formula; symmetry; theory; volume of the unit cell (hexagonal axes) [Å³]; number of formula units Z
Y2Sc2AlN5; R3m; PET-OMAD-S+D3(BJ) (machine-learned potential); 345.6; 3